Task: estimate the r2SCAN+rVV10 result for C16H15N (P2_1, no. 4).
Answer: electrons per atom (filled shells, C 2p) 2.8, band centre from the valence band top (filled shells, C 2p) -5.17 eV, electrons per atom (filled shells, H 1s) 0.7, band centre from the valence band top (filled shells, H 1s) -6.01 eV, electrons per atom (filled shells, N 2p) 3.5 and band centre from the valence band top (filled shells, N 2p) -6.17 eV

Task: estimate the r2SCAN with HSE06 band edges result for O-site F in tetragonal strontium titanium oxide (Wyckoff position 8h (0.23, 0.73, 0), at the chemical potential limit most favourable to the defect) (remark: further charges may be stable; By its imaginary polar vibration the perfect crystal would distort at 0 K, and these numbers are for the undistorted form).
Answer: formation energy with Fermi level in mid gap -1.55 eV

Task: estimate the r2SCAN+U result for FeTaO4 (iron orthotantalate) (Cmmm, no. 65).
Answer: mean Bader charge (Fe) 2.00 e, mean Bader charge (Ta) 3.04 e and mean Bader charge (O) -1.26 e

Q: What does hybrid DFT (HSE06) give for K4Na2Fe(HF2)3F6 (P2, no. 3)?
A: The calculated least direct gap is 6.32 eV.

Task: estimate the r2SCAN+rVV10 result for rock salt strontium monoselenide (Fm-3m, no. 225).
Answer: electron effective mass 0.39 electron masses

Task: estimate the r2SCAN+rVV10 result for Cs3Tl3SrI8 (R-3m, no. 166).
Answer: electrons per atom (filled shells, Cs 5p) 6.0, band centre from the valence band top (filled shells, Cs 5p) -7.50 eV, electrons per atom (filled shells, Tl 6s) 2.0, band centre from the valence band top (filled shells, Tl 6s) -3.63 eV, electrons per atom (filled shells, Tl 6p) 0.9 and electrons per atom (filled shells, I 5p) 5.6

Q: What does DFT (r2SCAN) give for Hf3TaB4 (Pm, no. 6)?
A: The elastic constant (C11) is 388 GPa, the elastic constant (C12) is 111 GPa, the elastic constant (C13) is 117 GPa, the elastic constant (C22) is 502 GPa, the elastic constant (C23) is 112 GPa and the elastic constant (C33) is 450 GPa.

Q: What does DFT (r2SCAN) give for Sc3Cu3Zn8 (Immm)?
A: The states at the Fermi level is 0.58 per eV per atom.

Task: estimate the DFT (r2SCAN) result for KAu (potassium auride) (Fm-3m, no. 225).
Answer: volume 37.0 Å³ per atom

Q: What does r2SCAN+U give for Y2CoF8 (C2/m, no. 12)?
A: The field gradient Vzz (Y) is 8.18 ×10²¹ V/m², the field gradient's asymmetry (Y) is 0.59, the field gradient Vzz (Co) is -9.89 ×10²¹ V/m², the field gradient's asymmetry (Co) is 0.42, the quadrupole coupling size (Co) is 100 MHz and the highest NQR line (Co) is 21.1 MHz.

Task: estimate the hybrid DFT (HSE06) result for Zn on Si's site in amorphous SiO2 (remark: this method failed its lab check; a learned potential made the glass; HSE06 spreads holes too much in silica).
Answer: standard deviation over sites of the transition level above valence band (-1/-2) 0.36 eV

Q: What does r2SCAN+rVV10 give for Y3Zr3RuBi2 (P-62m, no. 189)?
A: The states at the Fermi level per eV per atom of its element (Y 4d) is 0.77, the states at the Fermi level per eV per atom of its element (Zr 4d) is 1.16, the states at the Fermi level per eV per atom of its element (Ru 4d) is 0.58, the states at the Fermi level per eV per atom of its element (Bi 6s) is 0.006 and the states at the Fermi level per eV per atom of its element (Bi 6p) is 0.090.

Q: What does DFT (r2SCAN) give for the (201) surface of Ba8Hf3Ta4O24 (Cmmm, no. 65) (remark: perhaps lowered by a distortion)?
A: The surface energy is 1.33 J/m².

Task: estimate the DFT (PBEsol) result for Ti2Pt3 (Cmcm).
Answer: density of states within about 0.4 eV of the Fermi level 0.715 states/eV per atom

Task: estimate the r2SCAN+rVV10 result for PtAs2 (100) [Pa-3] grown on LaAsTe (101) [Pnma].
Answer: work of separation 0.752 J/m², shortest distance across 2.61 Å and interface dipole 1.23 eV

Task: estimate the r2SCAN+U result for FeAl2TeO8 (Cmmm, no. 65).
Answer: field gradient Vzz (Te) 4.96 ×10²¹ V/m² and field gradient's asymmetry (Te) 0.07

Task: estimate the r2SCAN+rVV10 with dielectric-dependent hybrid r2SCAN band edges result for I-42d CuGaTe2(110) on I-42d CdSnAs2(110) (remark: not checked against measurements).
Answer: valence offset (film less substrate) 0.22 eV and conduction offset (film less substrate) 1.17 eV

Task: estimate the rSCAN result for TlYS2 (R3m, no. 160).
Answer: calculated smallest direct gap 2.832 eV

Task: estimate the DFT (r2SCAN) result for Sr2ScZn3Sn4 (P-4m2, no. 115).
Answer: states at the Fermi level 0.36 per eV per atom

Q: What does DFT (r2SCAN) give for SrBiO2(NO3) (Cm)?
A: The mean on site force constant (Sr) is 111 N/m, the mean on site force constant (Bi) is 265 N/m, the mean on site force constant (N) is 934 N/m and the mean on site force constant (O) is 287 N/m.

Task: estimate the SCAN0 result for MgBeGe2P4 (I-4, no. 82) (+2% (110) biaxial strain).
Answer: calculated band gap 2.55 eV

Q: What does r2SCAN+U+rVV10 give for CoVI6 (C2/m, no. 12)?
A: The nearest neighbours (V–I) is 2.75 Å and the nearest neighbours (Co–I) is 2.77 Å.

Q: What does hybrid DFT (HSE06) give for Rb2KAsF6 (Fm-3m)?
A: The calculated least direct gap is 5.92 eV and the calculated band gap with spin-orbit coupling is 5.88 eV.

Task: estimate the rev-vdW-DF2 result for Al2B2N3As (P3m1, no. 156).
Answer: volume 12.8 Å³ per atom